r²SCAN predicts that BiCoS2 [R-3m] has an absorption of a small sphere in water (400 to 700 nm) of 15 μm²/μm³ and an absorption of a small sphere in water (700 to 1350 nm) of 6.1 μm²/μm³. LDA predicts that ZnSiSbAs [I212121] has a formation energy of -0.03 eV/atom. r²SCAN predicts that Hf3ZrCo2 [Pmc21] has an absorption of a small sphere in water (400 to 700 nm) of 10 μm²/μm³ and an absorption of a small sphere in water (700 to 1350 nm) of 4.3 μm²/μm³. HSE06 gives Li7O2Cl3 [I4/mmm] (at 3 GPa) a calculated band gap of 6.86 eV. r²SCAN gives ReSi on Si(110), with segregated Ga an interface energy of 1.28 J/m². r2SCAN+rVV10 predicts that BiAlS3 [Cm] has a calculated band gap of 2.23 eV. r2SCAN with spin–orbit coupling predicts that LaCr4C4 [I4/m] has an orbital moments (spins along c, Cr) of -0.007 μB. r2SCAN+rVV10 gives Ni(111)/monolayer MoS2 a unrelaxed work of separation of 1.43 J/m², a spacing of 2.08 Å, a work function of the contact of 5.03 eV and a change of vacuum level on adding the sheet of -0.0819 eV. r²SCAN gives BaCu2O2 [I41/amd] a mean Bader basin volume (Ba) of 23.7 Å³, a mean Bader basin volume (Cu) of 15.9 Å³ and a mean Bader basin volume (O) of 13.4 Å³. r2SCAN with spin–orbit coupling gives holes in Zn2SnSiN4 [Pmn21] a Seebeck coefficient at 600 K (doping 1e+18 per cm³) of 703 μV/K, a Seebeck coefficient at 600 K (doping 1e+19 per cm³) of 505 μV/K, a Seebeck coefficient at 600 K (doping 1e+20 per cm³) of 309 μV/K and a Seebeck coefficient at 600 K (doping 1e+21 per cm³) of 129 μV/K. r²SCAN gives IrSbAs [P21/c] a volume of 20.0 Å³/atom. r²SCAN predicts that Pt3Ge [Imma] has a states at the Fermi level per eV per atom of its element (Pt 5d) of 0.20, a states at the Fermi level per eV per atom of its element (Ge 4s) of 0.035 and a states at the Fermi level per eV per atom of its element (Ge 4p) of 0.059. optB88-vdW gives SrPt2Al [R-3m] a formation energy of -0.97 eV/atom. r²SCAN predicts that Ga3VO7 [R3m] has a shear modulus of 58 GPa and a Young's modulus of 155 GPa. r2SCAN+rVV10 with HSE06 band edges predicts that a missing Br atom in GaPoBr [P21/c] (in the growth that favours it most) has a formation energy with Fermi level in mid gap of 1.31 eV. r²SCAN predicts that CaCo2Si2 [I4/mmm] has a thermal expansion at 300 K (a) of 8.2 ppm/K, a thermal expansion at 300 K (b) of 8.2 ppm/K and a thermal expansion at 300 K (c) of 13.3 ppm/K.